Calculated properties

At the r2SCAN level, Zn2SnGeN4 (space group Pmn21) shows an isochoric heat capacity CV at T = 50 K of 22.4 J/(mol K), an isochoric heat capacity CV at T = 100 K of 61.6 J/(mol K), an isochoric heat capacity CV at T = 200 K of 113.6 J/(mol K), an isochoric heat capacity CV at T = 298 K of 146.4 J/(mol K), an isochoric heat capacity CV at T = 600 K of 182.4 J/(mol K) and an isochoric heat capacity CV at T = 1000 K of 192.8 J/(mol K). At the r2SCAN level, β-antimony sesquioxide (Sb2O3) shows an isochoric heat capacity CV at T = 50 K of 27.0 J/(mol K), an isochoric heat capacity CV at T = 100 K of 52.0 J/(mol K), an isochoric heat capacity CV at T = 200 K of 83.0 J/(mol K), an isochoric heat capacity CV at T = 298 K of 100.0 J/(mol K), an isochoric heat capacity CV at T = 600 K of 117.0 J/(mol K) and an isochoric heat capacity CV at T = 1000 K of 122.0 J/(mol K). Experimentally, it has a heat capacity of 24.23 cal/(mol K) (orthorhombic, 298 K). At the r2SCAN level, ScYO2Se (space group P2_1/m) shows an isochoric heat capacity CV at T = 50 K of 20.5 J/(mol K), an isochoric heat capacity CV at T = 100 K of 50.5 J/(mol K), an isochoric heat capacity CV at T = 200 K of 86.5 J/(mol K), an isochoric heat capacity CV at T = 298 K of 103.0 J/(mol K), an isochoric heat capacity CV at T = 600 K of 118.5 J/(mol K) and an isochoric heat capacity CV at T = 1000 K of 122.5 J/(mol K). At the r2SCAN level, NiFeZr2Sb2 (space group R3m) shows an isochoric heat capacity CV at T = 50 K of 31.2 J/(mol K), an isochoric heat capacity CV at T = 100 K of 87.6 J/(mol K), an isochoric heat capacity CV at T = 200 K of 129.0 J/(mol K), an isochoric heat capacity CV at T = 298 K of 139.8 J/(mol K), an isochoric heat capacity CV at T = 600 K of 147.0 J/(mol K) and an isochoric heat capacity CV at T = 1000 K of 148.8 J/(mol K). At the r2SCAN level, α-Zn2BaAs2 (space group Pnma) shows an isochoric heat capacity CV at T = 50 K of 50.0 J/(mol K), an isochoric heat capacity CV at T = 100 K of 92.0 J/(mol K), an isochoric heat capacity CV at T = 200 K of 114.5 J/(mol K), an isochoric heat capacity CV at T = 298 K of 120.0 J/(mol K), an isochoric heat capacity CV at T = 600 K of 123.5 J/(mol K) and an isochoric heat capacity CV at T = 1000 K of 124.5 J/(mol K). According to r2SCAN+U, Na2Ni3P2O10H2 (space group C2/m) has an isochoric heat capacity CV at T = 50 K of 49 J/(mol K), an isochoric heat capacity CV at T = 100 K of 133 J/(mol K), an isochoric heat capacity CV at T = 200 K of 243 J/(mol K), an isochoric heat capacity CV at T = 298 K of 312 J/(mol K), an isochoric heat capacity CV at T = 600 K of 403 J/(mol K) and an isochoric heat capacity CV at T = 1000 K of 437 J/(mol K). According to r2SCAN, aluminum trihydride (AlH3) (space group Cmcm) has an isochoric heat capacity CV at T = 50 K of 2.4 J/(mol K), an isochoric heat capacity CV at T = 100 K of 10.4 J/(mol K), an isochoric heat capacity CV at T = 200 K of 25.2 J/(mol K), an isochoric heat capacity CV at T = 298 K of 38.8 J/(mol K), an isochoric heat capacity CV at T = 600 K of 66.8 J/(mol K) and an isochoric heat capacity CV at T = 1000 K of 83.6 J/(mol K). In experiments on AlH3 (R-3c), the heat capacity is 40.2 J/(mol K) (single crystal, 298 K). At the r2SCAN level, CuNi (space group P6_3/mmc) shows an isochoric heat capacity CV at T = 50 K of 8.6 J/(mol K), an isochoric heat capacity CV at T = 100 K of 27.4 J/(mol K), an isochoric heat capacity CV at T = 200 K of 42.2 J/(mol K), an isochoric heat capacity CV at T = 298 K of 46.2 J/(mol K), an isochoric heat capacity CV at T = 600 K of 49.0 J/(mol K) and an isochoric heat capacity CV at T = 1000 K of 49.6 J/(mol K). In experiments on Cu0.5Ni0.5 (alloy, Fm-3m), the heat capacity is 24 J/(mol K) (nominal 50/50 alloy).